Simulation summary

| crystal | symmetry | method | electrons' conductivity mass on HSE06's bands [mₑ] |
|---|---|---|---|
| Cu2GaBS4 | I-4 | a thermal average over PBEsol's bands (fitted to HSE06's) | 0.510 |